Computed values

| Formula | Space group | Functional | Result |
|---|---|---|---|
| Pt2Li2H3 | Cmmm, #65 | r²SCAN | cell volume V 128.0 Å³; number of formula units Z 2 |
| Nb3As4 | P63/mmc, #194 | r²SCAN+rVV10 | cell volume V (Z = 2) 258.7 Å³ |